DFT-r2SCAN gives barium platinum oxide (BaPtO3) [#194] a magnetic moment of 0.00 μB/formula unit.
DFT-HSE06 predicts that monoclinic SrNb2O6 has a magnetic moment of 0.00 μB/formula unit.